Calculated properties

Crystal  Space group  Method  Result
SrAl3  Pmmn  r2SCAN  electric field gradient (EFG) Vzz at strontium nuclei -2.31 ×10²¹ V/m²; EFG asymmetry parameter η at the Sr site 0.35; Sr quadrupolar coupling magnitude 17.0 MHz; max. NQR freq. (Sr) 2.81 MHz
V5B2As  I4/mcm  r2SCAN  electric field gradient (EFG) Vzz at boron nuclei 0.46 ×10²¹ V/m²; EFG asymmetry parameter η at the B site 0.11; B quadrupolar coupling magnitude 0.449 MHz; max. NQR freq. (B) 0.225 MHz; electric field gradient (EFG) Vzz at arsenic nuclei 5.62 ×10²¹ V/m²; EFG asymmetry parameter η at the As site 0.00
IrCaBO5  P-1  r2SCAN  electric field gradient (EFG) Vzz at calcium nuclei 5.07 ×10²¹ V/m²; EFG asymmetry parameter η at the Ca site 0.68; Ca quadrupolar coupling magnitude 5.01 MHz; max. NQR freq. (Ca) 1.02 MHz; EFG asymmetry parameter η at the B site 0.95
orthorhombic VInO4  -  r2SCAN  electric field gradient (EFG) Vzz at indium nuclei 5.18 ×10²¹ V/m²; EFG asymmetry parameter η at the In site 0.03; In quadrupolar coupling magnitude 96.7 MHz; max. NQR freq. (In) 16.1 MHz; electric field gradient (EFG) Vzz at vanadium nuclei -0.94 ×10²¹ V/m²; EFG asymmetry parameter η at the V site 0.19
CoNiIr  Imm2  r2SCAN  electric field gradient (EFG) Vzz at cobalt nuclei -2.02 ×10²¹ V/m²; EFG asymmetry parameter η at the Co site 0.66; Co quadrupolar coupling magnitude 20.6 MHz; max. NQR freq. (Co) 4.20 MHz; electric field gradient (EFG) Vzz at nickel nuclei 2.36 ×10²¹ V/m²
Sc4PdAu2Zn  R-3m  r2SCAN  electric field gradient (EFG) Vzz at palladium nuclei 0.43 ×10²¹ V/m²; EFG asymmetry parameter η at the Pd site 0.00; Pd quadrupolar coupling magnitude 6.90 MHz; max. NQR freq. (Pd) 2.07 MHz; electric field gradient (EFG) Vzz at zinc nuclei -1.09 ×10²¹ V/m²; EFG asymmetry parameter η at the Zn site 0.00
gillardite (Cu3NiO6H6Cl2)  -  r2SCAN+U  electric field gradient (EFG) Vzz at copper nuclei -15.9 ×10²¹ V/m²; EFG asymmetry parameter η at the Cu site 0.12; Cu quadrupolar coupling magnitude 84.6 MHz; max. NQR freq. (Cu) 42.4 MHz; electric field gradient (EFG) Vzz at nickel nuclei -0.25 ×10²¹ V/m²; EFG asymmetry parameter η at the Ni site 0.45
Cr2InRbO8  C2/m  r2SCAN  electric field gradient (EFG) Vzz at rubidium nuclei -5.08 ×10²¹ V/m²; EFG asymmetry parameter η at the Rb site 0.19; Rb quadrupolar coupling magnitude 16.4 MHz; max. NQR freq. (Rb) 8.25 MHz; electric field gradient (EFG) Vzz at indium nuclei 1.15 ×10²¹ V/m²; EFG asymmetry parameter η at the In site 0.79
Al7MgLa8O24  Pm-3m  r2SCAN  electric field gradient (EFG) Vzz at lanthanum nuclei -0.01 ×10²¹ V/m²; electric field gradient (EFG) Vzz at magnesium nuclei 0.00 ×10²¹ V/m²
Sc3Mg3CuGe2  P-62m  r2SCAN  electric field gradient (EFG) Vzz at scandium nuclei -1.08 ×10²¹ V/m²; EFG asymmetry parameter η at the Sc site 0.59; Sc quadrupolar coupling magnitude 5.75 MHz; max. NQR freq. (Sc) 1.19 MHz; electric field gradient (EFG) Vzz at magnesium nuclei 0.71 ×10²¹ V/m²; EFG asymmetry parameter η at the Mg site 0.37
SnY4Sb2  I-42d  r2SCAN+rVV10  electric field gradient (EFG) Vzz at yttrium nuclei 1.21 ×10²¹ V/m²; EFG asymmetry parameter η at the Y site 0.32; electric field gradient (EFG) Vzz at tin nuclei 5.86 ×10²¹ V/m²; EFG asymmetry parameter η at the Sn site 0.00; electric field gradient (EFG) Vzz at antimony nuclei 8.50 ×10²¹ V/m²; EFG asymmetry parameter η at the Sb site 0.10
In8Pd6Sc  R-3  r2SCAN  electric field gradient (EFG) Vzz at scandium nuclei 6.28 ×10²¹ V/m²; EFG asymmetry parameter η at the Sc site 0.00; Sc quadrupolar coupling magnitude 33.4 MHz; max. NQR freq. (Sc) 7.16 MHz; electric field gradient (EFG) Vzz at palladium nuclei 3.73 ×10²¹ V/m²; EFG asymmetry parameter η at the Pd site 0.41